Computed values

With r2SCAN, we obtain for monoclinic hafnium cobalt antimonide (Hf2CoSb) (space group #11) an elastic constant C11 of 237 GPa, an elastic constant C12 of 72.6 GPa, an elastic constant C13 of 83.5 GPa, an elastic constant C22 of 185 GPa, an elastic constant C23 of 103 GPa and an elastic constant C33 of 188 GPa.
Calculations on hexagonal CaNi5 intermetallic (space group #191) with r2SCAN yield a hyperbolic window width of 0.00 eV and an average interband contribution to Im(ε) in the 800–2500 nm range of 36.
With r2SCAN, we obtain for the (102) surface of Er2RuIn (space group P4/mmm) (ending in Er over RuIn) a vacuum work function of 3.40 eV.
Experiment gives unstrained Ga2S3 (β, monoclinic, Cc) a size of the birefringence of 0.0239 (single crystal). Experiment gives unstrained Ga2S3 (γ, F-43m) an electronic permittivity of 5.8 (298 K, infrared reflectivity). Calculations on hexagonal Ga2S3 (-2% (0001) biaxial strain) with PBEsol yield a lowest q = 0 optical phonon frequency ν_opt (minus sign if imaginary) of 42.19 cm⁻¹, a one-third of the trace of the high-frequency dielectric tensor of 6.514, a zero-frequency electronic refractive index (directional average) of 2.552 and a signed birefringence (nε − nω) of 0.035.
Calculations on Sb_Te in rhombohedral potassium lanthanum telluride (KLaTe2) (space group #166) (growth conditions most conducive to defect formation) with r²SCAN+rVV10 with HSE06 band edges yield an E_form at the VBM (q = +3) of 0.57 eV, an E_form at the VBM (q = 0) of 0.98 eV and an E_form at the VBM (q = -1) of 2.00 eV.
Calculations on cubic francium indium gallium chloride (Fr2InGaCl6) (space group #225) with r²SCAN+rVV10 yield a highest ν_NQR(Cl) of 12.6 MHz.
With DD-RSH-CAM, we obtain for monoclinic Ba2LaAsO6 (space group #12) a calculated band gap of 7.28 eV.
With r²SCAN+rVV10, we obtain for a-In0.47Sn0.31Si0.22Ox (remark: a learned potential made the glass; this method failed its lab check; its conductivities tend to be low) a harmonic Allen-Feldman heat conductivity at room temperature of 0.675 W/m-K and a Dth at room temperature of 0.291 mm²/s.
Calculations on Pb2HfTiO6 (space group Imm2) (at 8 GPa) with PBEsol yield a lattice parameter a of 5.298 angstrom, a lattice parameter b of 5.271 angstrom, a lattice constant c of 9.444 angstrom, a ρ of 9.278 g/cm³, a mean nearest-neighbor separation of 2.021 angstrom and a smallest first-neighbour distance of oxygen of 1.844 angstrom.
Calculations on trigonal sodium plutonium tin bromide (NaPuSnBr6) (space group #163) with r²SCAN+rVV10 yield an effective mass of electrons of 20.00 m_e.
Calculations on a nanosheet of monoclinic GeC (space group #10) (2 layers thick) with r²SCAN+D3(BJ) yield a cleavage energy of 0.44 J/m².
Calculations on cubic zirconium platinum boride (ZrPt3B) (space group #221) with GAM yield a density of states N(E) averaged over approximately EF ± 0.2 eV of 0.868 states/eV per atom.